Calculated properties

Q: What does r²SCAN+rVV10 give for Hg7In32WSe24 (P1) (remark: the magnetic order is undecided)?
A: The net magnetisation per formula unit is 0.00 μ_B.

Q: What does LDA give for RbMnBi (P4/nmm)?
A: The magnetic moment is 0.00 μB/formula unit.

Q: What does r2SCAN give for SrVCoP2 (I-4m2) (remark: other calculations of this phase find no net moment)?
A: The magnetic moment is 2.22 μB/formula unit.

Task: estimate the HSE06 result for TiAg2Al (P4/mmm) (remark: another spin order may be lower).
Answer: magnetic moment per formula unit 1.31 μB

Q: What does r2SCAN give for SrNb2O5 (Cmmm)?
A: The total magnetic moment is 0.00 μB/formula unit.

Q: What does r2SCAN give for Ca3Co5AlSi6 (Imm2)?
A: The magnetic moment per formula unit is 0.00 μB.

Q: What does AM05 give for BaVNiSb2 (I-4m2) (remark: another spin order may be lower)?
A: The net magnetic moment is 1.12 μB per formula unit.

Task: estimate the r²SCAN+U result for Fe2NbV3(PO4)6 (P1).
Answer: total magnetic moment per formula unit 2.00 μB

Task: estimate the PBEsol result for Co6AgIrAl8 (Pm-3m) (remark: doubtful; another spin order may be lower).
Answer: magnetic moment per formula unit 1.47 μB

Q: What does r2SCAN give for Cs2CdTiO4 (I-4)?
A: The magnetic moment is 0.00 μB per formula unit.

Q: What does HSE06 give for Gd3Ag3Si2Ge (P-62m) (remark: other calculations of this phase find no net moment)?
A: The total magnetic moment is 21.16 μB/formula unit.

Q: What does r2SCAN give for ZnIn2SiN4 (P-42m)?
A: The net magnetisation per formula unit is 0.00 μ_B.

Task: estimate the PBEsol result for Li5Pd2Ga (P-4m2).
Answer: net moment per formula unit 0.00 μB

Q: What does r2SCAN give for Mn5FeC3 (P2/m)?
A: The magnetic moment per formula unit is 15.42 μB.

Q: What does PBEsol give for CeZr2C2N (P4/nmm)?
A: The net magnetisation per formula unit is 0.00 μ_B.

Q: What does r²SCAN+D4 give for Bi2Ge2Te5 (C2/m)?
A: The total spin moment is 0.00 μB/formula unit.

Task: estimate the r2SCAN result for Mn5Ga3Al2 (P4/mmm).
Answer: magnetic moment 0.00 μB/formula unit

Task: estimate the RPBE result for RhCo4 (I4/m).
Answer: total spin moment per formula unit 7.60 μB

Task: estimate the optB88-vdW result for L12 Fe3Pt (Pm-3m).
Answer: net moment per formula unit 8.43 μB

Task: estimate the HSE06 result for BaCu2SnS4 (Ama2).
Answer: net magnetic moment 0.00 μB per formula unit

Q: What does r²SCAN+rVV10 give for Cu3TaTeSe3 (R3m)?
A: The net moment per formula unit is 0.00 μB.

Q: What does LDA+SOC give for Ti3Mg2 (R-3m) (remark: another spin order may be lower)?
A: The total magnetic moment is 1.79 μB/formula unit.

Task: estimate the r2SCAN result for LaSbS3 (P21/c).
Answer: total magnetic moment per formula unit 0.00 μB

Task: estimate the r²SCAN+rVV10 result for MgGe2Se5 (C2).
Answer: magnetic moment 0.00 μB per formula unit